DFT results

HgBr2 (space group P-3m1) by r2SCAN+rVV10 shifted to the HSE06 gap → photon energy at which the direct absorption coefficient reaches 1 μm⁻¹ 3.11 eV, calculated offset of the absorption onset above the band gap 0.47 eV, photon energy at which the direct absorption coefficient reaches 10 μm⁻¹ 3.57 eV, linear absorption coefficient (direct transitions, 589 nm) 0.00 per μm, ideal solar conversion efficiency of a 0.5 micron thick PV cell without phonon-assisted absorption 3.7 %
CsAc2IO8 (space group P2/m, No. 10) by r2SCAN shifted to the HSE06 gap → photon energy at which the direct absorption coefficient reaches 1 μm⁻¹ 4.62 eV, calculated offset of the absorption onset above the band gap 1.00 eV, photon energy at which the direct absorption coefficient reaches 10 μm⁻¹ 5.39 eV, linear absorption coefficient (direct transitions, 589 nm) 0.00 per μm, ideal solar conversion efficiency of a 0.5 micron thick PV cell without phonon-assisted absorption 0.0 %
NpPdCdO6 (space group P-31c, No. 163) by r2SCAN shifted to the HSE06 gap → photon energy at which the direct absorption coefficient reaches 1 μm⁻¹ 2.80 eV, calculated offset of the absorption onset above the band gap 0.00 eV, photon energy at which the direct absorption coefficient reaches 10 μm⁻¹ 3.14 eV, linear absorption coefficient (direct transitions, 589 nm) 0.00 per μm, ideal solar conversion efficiency of a 0.5 micron thick PV cell without phonon-assisted absorption 7.1 %
YPbTlBr6 (space group P-31c, No. 163) by r2SCAN+rVV10 shifted to the HSE06 gap → photon energy at which the direct absorption coefficient reaches 1 μm⁻¹ 4.40 eV, calculated offset of the absorption onset above the band gap 0.08 eV, photon energy at which the direct absorption coefficient reaches 10 μm⁻¹ 4.71 eV, linear absorption coefficient (direct transitions, 589 nm) 0.00 per μm, ideal solar conversion efficiency of a 0.5 micron thick PV cell without phonon-assisted absorption 0.0 %
TlH4Cl (space group C2/m, No. 12) by r2SCAN shifted to the HSE06 gap with spin–orbit coupling → photon energy at which the direct absorption coefficient reaches 1 μm⁻¹ 3.39 eV, calculated offset of the absorption onset above the band gap 0.01 eV, photon energy at which the direct absorption coefficient reaches 10 μm⁻¹ 3.63 eV, linear absorption coefficient (direct transitions, 589 nm) 0.00 per μm, ideal solar conversion efficiency of a 0.5 micron thick PV cell without phonon-assisted absorption 1.7 %
SrLiTeI (space group R-3m, No. 166) by r2SCAN+rVV10 shifted to the HSE06 gap → photon energy at which the direct absorption coefficient reaches 1 μm⁻¹ 4.20 eV, calculated offset of the absorption onset above the band gap 0.64 eV, photon energy at which the direct absorption coefficient reaches 10 μm⁻¹ 4.41 eV, linear absorption coefficient (direct transitions, 589 nm) 0.00 per μm, ideal solar conversion efficiency of a 0.5 micron thick PV cell without phonon-assisted absorption 0.0 %
C2H11N9O8 (space group Cc, No. 9) by r2SCAN+rVV10 shifted to the HSE06 gap → photon energy at which the direct absorption coefficient reaches 1 μm⁻¹ 4.71 eV, calculated offset of the absorption onset above the band gap 0.03 eV, photon energy at which the direct absorption coefficient reaches 10 μm⁻¹ 5.02 eV, linear absorption coefficient (direct transitions, 589 nm) 0.00 per μm, ideal solar conversion efficiency of a 0.5 micron thick PV cell without phonon-assisted absorption 0.0 %
LiKSO4 (space group Pna21, No. 33) by r2SCAN shifted to the HSE06 gap → photon energy at which the direct absorption coefficient reaches 1 μm⁻¹ 8.50 eV, calculated offset of the absorption onset above the band gap 1.14 eV, photon energy at which the direct absorption coefficient reaches 10 μm⁻¹ 9.41 eV, linear absorption coefficient (direct transitions, 589 nm) 0.00 per μm, ideal solar conversion efficiency of a 0.5 micron thick PV cell without phonon-assisted absorption 0.0 %
Al3Sr5F19 (space group I4/m, No. 87) by r2SCAN shifted to the HSE06 gap → photon energy at which the direct absorption coefficient reaches 1 μm⁻¹ 9.38 eV, calculated offset of the absorption onset above the band gap 0.08 eV, photon energy at which the direct absorption coefficient reaches 10 μm⁻¹ 10.69 eV, linear absorption coefficient (direct transitions, 589 nm) 0.00 per μm, ideal solar conversion efficiency of a 0.5 micron thick PV cell without phonon-assisted absorption 0.0 %
Rb4LiI5 (space group R-3m) by r2SCAN+rVV10 shifted to the HSE06 gap → photon energy at which the direct absorption coefficient reaches 1 μm⁻¹ 4.79 eV, calculated offset of the absorption onset above the band gap 0.08 eV, photon energy at which the direct absorption coefficient reaches 10 μm⁻¹ 5.62 eV, linear absorption coefficient (direct transitions, 589 nm) 0.00 per μm, ideal solar conversion efficiency of a 0.5 micron thick PV cell without phonon-assisted absorption 0.0 %
Nb2CuO6 (space group C2/m, No. 12) by r2SCAN shifted to the HSE06 gap → photon energy at which the direct absorption coefficient reaches 1 μm⁻¹ 3.88 eV, calculated offset of the absorption onset above the band gap 0.31 eV, photon energy at which the direct absorption coefficient reaches 10 μm⁻¹ 4.37 eV, linear absorption coefficient (direct transitions, 589 nm) 0.00 per μm, ideal solar conversion efficiency of a 0.5 micron thick PV cell without phonon-assisted absorption 0.1 %
Sr3(SH)4S (space group P-3m1) by r2SCAN+rVV10 shifted to the HSE06 gap → photon energy at which the direct absorption coefficient reaches 1 μm⁻¹ 4.54 eV, calculated offset of the absorption onset above the band gap 0.41 eV, photon energy at which the direct absorption coefficient reaches 10 μm⁻¹ 4.70 eV, linear absorption coefficient (direct transitions, 589 nm) 0.00 per μm, ideal solar conversion efficiency of a 0.5 micron thick PV cell without phonon-assisted absorption 0.0 %